Computed values

GGA-PBEsol run on ordered ZnS0.25Te0.75 in No. 160 (remark: without LO-TO splitting) finished: highest Γ-point phonon frequency = 303 cm⁻¹
r²SCAN run on Al2GeO4 in Ama2 (remark: without LO-TO splitting) finished: highest Γ-point phonon frequency = 1022 cm⁻¹